Computed values

DFT-r2SCAN predicts that Y2Sc4C3S3 (space group C2/c) has an energy above hull (E_hull) of 47 meV per atom, an atomization energy per atom of 6.17 eV/atom and a density of 4.07 g/cm3. r²SCAN+rVV10 gives ScPoAt (space group Pmmn) an energy above hull (E_hull) of 7 meV per atom, a density of 7.12 g/cm3, a ΔH_f (incl. SOC) of -1.000 eV/atom and a N(E_F) with SOC of 0.07 per eV per atom. r²SCAN+U predicts that RbNpO5C (space group Pmn21) has an energy above hull (E_hull) of 0.0 meV per atom and a density of 4.84 g/cm3. r²SCAN+rVV10 predicts that C16H30Cl4N4O2U (space group P-1) has an energy above hull (E_hull) of 153 meV per atom, an atomization energy per atom of 4.45 eV/atom, a density of 1.99 g/cm3 and a ΔH_f (incl. SOC) of -0.420 eV/atom. r²SCAN+rVV10 gives C9H7CrNO3 (space group P-1) an energy above hull (E_hull) of 322 meV per atom, an atomization energy per atom of 5.19 eV/atom and a density of 1.78 g/cm3. r²SCAN+rVV10 gives SnBaTe2 (space group P4/mmm) an energy above hull (E_hull) of 97 meV per atom, an atomization energy per atom of 3.78 eV/atom, a density of 5.59 g/cm3 and a ΔH_f (incl. SOC) of -1.092 eV/atom. DFT-r2SCAN predicts that LaYCo8B2 (space group P6/mmm) has an energy above hull (E_hull) of 83 meV per atom, an atomization energy per atom of 5.01 eV/atom and a density of 7.93 g/cm3. In the lab, Tl5Se2Cl (phase not stated) shows a formation enthalpy of -421.6 kJ/mol (298 K, EMF). r²SCAN+rVV10 predicts that Tl5Se2Cl (space group P4/ncc) has an energy above hull (E_hull) of 0.0 meV per atom, an atomization energy per atom of 2.94 eV/atom, a density of 8.61 g/cm3 and a ΔH_f (incl. SOC) of -0.560 eV/atom.